DFT results

Task: estimate the r2SCAN+rVV10 result for BaPdAuBi2 in P21/m, #11.
Answer: field gradient Vzz (Ba) 2.13 ×10²¹ V/m², field gradient's asymmetry (Ba) 0.41, quadrupole coupling size (Ba) 12.2 MHz, highest NQR line (Ba) 6.26 MHz, field gradient Vzz (Pd) -3.32 ×10²¹ V/m² and field gradient's asymmetry (Pd) 0.72

Q: What does HSE06 + spin-orbit coupling give for conduction electrons in strontium magnesium fluoride in Cmc21, #36?
A: The Seebeck coefficient at 900 K (doping 1e+18 per cm³) is -562 μV/K, the Seebeck coefficient at 900 K (doping 1e+19 per cm³) is -364 μV/K and the Seebeck coefficient at 900 K (doping 1e+20 per cm³) is -178 μV/K.

Task: estimate the DFT-r2SCAN result for Fr3LaSb2O6 in P-3m1.
Answer: electron density of states mass 6.8 m_e, effective density of conduction states at 300 K 4.4e+20 per cm³, distance to the next conduction band 0.00 eV, hole mass 1.7 m_e, hole density of states mass 4.3 m_e and effective density of valence states at 300 K 2.2e+20 per cm³

Task: estimate the r2SCAN+U+rVV10 result for Fe(SO4)2 in C2/m.
Answer: net moment 0.55 μB per atom

Q: What does r2SCAN+rVV10 shifted to the HSE06 gap give for C6H16AuBF4N4 in C2/c, #15?
A: The refractive index at long wavelengths is 1.70, the electronic permittivity is 2.89, the refractive index at 589 nm is 1.78, the birefringence at long wavelengths is 0.040, the birefringence at 589 nm is 0.177 and the Abbe number is 6.2.

Task: estimate the r2SCAN+rVV10 result for the (10-15) surface of BiInTe in P3m1, #156.
Answer: surface energy 0.45 J/m²

Q: What does r2SCAN+rVV10 give for P4/nmm NdOCl(001) on P-4m2 CdZnTe2(001) [zincblende (100)]?
A: The work of separation is 0.19 J/m², the shortest distance across is 2.85 Å and the interface dipole is -0.28 eV.

Task: estimate the r2SCAN+rVV10 with HSE06 band edges result for hexagonal MoS2(0001) deposited on rhombohedral Ca2AsI(0001).
Answer: valence offset (film less substrate) -0.549 eV and conduction offset (film less substrate) -1.21 eV

Q: What does r2SCAN+rVV10 give for CsLi2YI6 in P1, #1?
A: The field gradient Vzz (Cs) is 3.02 ×10²¹ V/m², the field gradient's asymmetry (Cs) is 0.30, the quadrupole coupling size (Cs) is 0.250 MHz, the highest NQR line (Cs) is 0.053 MHz, the field gradient Vzz (Y) is -1.72 ×10²¹ V/m² and the field gradient's asymmetry (Y) is 0.95.

Task: estimate the DFT-r2SCAN result for the (100) surface of CrRh3 in Pm-3m, #221 (2 Rh termination above CrRh).
Answer: work function 4.92 eV

Task: estimate the DFT-PBEsol result for SrPbHgO2Cl2 in Cm.
Answer: lowest optical phonon at the zone centre (negative if imaginary) 58.40 cm⁻¹, mean electronic relative permittivity 4.504 and long-wavelength refractive index (mean over directions) 2.122

Task: estimate the DFT-r2SCAN result for Sc3TiRu4 in P4/mmm, #123.
Answer: shear modulus 71.5 GPa, Young's modulus 188 GPa, Poisson ratio 0.31, density 7.73 g/cm³, hydrostatic bulk modulus 168 GPa and universal anisotropy index 0.47

Q: What does r2SCAN+U give for the (11-20) surface of Ca3NiMnO6 in R-3c, #167 (2 Ca termination above 2 O, from the bulk band edges)?
A: The surface electron affinity is 1.22 eV.

Q: What does DFT-r2SCAN give for Hf4RhPd3 in Pm, #6?
A: The mean Bader basin volume (Hf) is 14.3 Å³, the mean Bader basin volume (Rh) is 22.8 Å³ and the mean Bader basin volume (Pd) is 22.1 Å³.

Q: What does DFT-HSE06 give for N on O's site next to Na on Zn's site in wurtzite ZnO in P63mc (remark: N_O–Na_Zn(+4) may not be converged; shallow levels aren't counted)?
A: The highest stable charge is 4 e.

Q: What does DFT-r2SCAN give for KCuZrS3 in Cmcm, #63?
A: The mean phonon frequency (K) is 107 cm-1, the mean phonon frequency (Cu) is 130 cm-1, the mean phonon frequency (Zr) is 146 cm-1 and the mean phonon frequency (S) is 247 cm-1.

Q: What does DFT-HSE06 give for a tin–silicon defect pair (Sn_In–Si_Ga) in CuAu-type In0.5Ga0.5As (an ordered alloy)?
A: The net spin moment (charge +2) is 0 μB.

Task: estimate the r2SCAN + spin-orbit coupling result for TaIrSi in Pnma (remark: The undoped crystal's own electrons and holes change the coefficient by 10 μV/K or more up to 10²¹ per cm³ at 300 K, up to 10²¹ at 600 K and up to 10²¹ at 900 K, and the second set's often at heavier doping and lower temperature too. Those values, of which some even have their sign reversed, hang on the overlap, and on giving electrons and holes the same relaxation time. HSE06 gives these bands no gap).
Answer: undoped conductivity over relaxation time (a, 300 K) 61 ×10¹⁸ per Ω m s, undoped conductivity over relaxation time (a, 600 K) 59 ×10¹⁸ per Ω m s, undoped conductivity over relaxation time (a, 900 K) 59 ×10¹⁸ per Ω m s, undoped conductivity over relaxation time (b, 300 K) 78 ×10¹⁸ per Ω m s, undoped conductivity over relaxation time (b, 600 K) 80 ×10¹⁸ per Ω m s and undoped conductivity over relaxation time (b, 900 K) 85 ×10¹⁸ per Ω m s

Q: What does DFT-r2SCAN give for MgAl2O4 in P3m1 (at 600 K)?
A: The median free path (heat carriers) is 38 nm, the median speed (heat carriers) is 5.9 km/s and the median lifetime (heat carriers) is 5.4 ps.

Task: estimate the r2SCAN with HSE06 band edges result for a germanium-site vacancy in Y3CuGeS7 in P63, #173 (in the growth that favours it most) (remark: further charges may be stable).
Answer: formation energy with Fermi level at valence band top (charge +2) 0.50 eV, formation energy with Fermi level at valence band top (charge +1) 1.53 eV, formation energy with Fermi level at valence band top (charge 0) 2.67 eV, formation energy with Fermi level at valence band top (charge -2) 5.13 eV and formation energy with Fermi level at valence band top (charge -4) 8.47 eV

Task: estimate the r2SCAN+rVV10 result for Rb2Ba3US6 in C2/m, #12.
Answer: nearest neighbours (U–S) 2.74 Å, nearest neighbours (Ba–S) 3.06 Å and nearest neighbours (Rb–S) 3.26 Å

Q: What does DFT-r2SCAN give for Au3InGaSn in P21/m, #11?
A: The resistivity times mean free path along worst axis is 14.3 ×10⁻¹⁶ Ω m².

Q: What does DFT-HSE06 give for BaN3Cl in P21/m, #11?
A: The energy of formation is -0.92 eV per atom.

Task: estimate the DFT-r2SCAN result for alpha-CsHF2 in I4/mcm.
Answer: bulk over shear modulus 3.04, longitudinal sound speed 2.91 km/s, transverse sound speed 1.39 km/s, mean sound speed 1.57 km/s, Debye temperature 177 K and minimum lattice thermal conductivity 0.46 W/(m K)